Calculated properties

Crystal; Space group; Case; Method; Result
MoO2(100) (P4_2/mnm) deposited on Si2CN4(100) (Aea2); -; -; r2SCAN+rVV10; "shortest film–substrate distance 1.62 angstrom; interface dipole (ID) -0.49 eV"
C16H20Cl2CuN8O6; P-1; -; r2SCAN+rVV10; "average Bader charge of Cu 1.12 e; average Bader charge of C 0.85 e; average Bader charge of O -1.21 e; average Bader charge of N -1.28 e; average Bader charge of H 0.20 e; average Bader charge of Cl -0.65 e"
Sc2WRh9; P4/mmm; Mo substituting for W, 1 in 4; r2SCAN+SOC; energy of substitution 0.11 eV
Cs1 Cu1 Se4 Y2; Cmcm; -; hybrid DFT (HSE06); computed energy band gap 1.84 eV